Computed values

Crystal	Space group	Functional	Result
InBiTl2O4	C2/c, no. 15	r2SCAN meta-GGA	cell volume V (32 atoms) 625.9 Å³
U2AsSe	C2/c	r2SCAN+rVV10	cell volume V 399.0 Å³; number of formula units Z 4
Be2PdRh	P4/mmm, no. 123	r2SCAN meta-GGA	cell volume V 43.28 Å³; number of formula units Z 1; volume per atom 10.82 Å³
VTa3N4O4	Cm, no. 8	LDA+U	cell volume V (24 atoms) 302.0 Å³; volume per atom 12.58 Å³
BeI2	I-42d	r2SCAN+rVV10	cell volume V 384.5 Å³; number of atoms in the cell 12; volume per atom 32.04 Å³
NiK2F6	P6_3mc, no. 186	r2SCAN meta-GGA	cell volume V 251.5 Å³; number of atoms in the cell 18; volume per atom 13.97 Å³
Nb3V	Fm-3m, no. 225	DFT (PBEsol)	cell volume V 262.9 Å³; number of formula units Z 4
GaInCa2PN	Imm2, no. 44	r2SCAN meta-GGA	cell volume V 507.5 Å³; number of formula units Z 4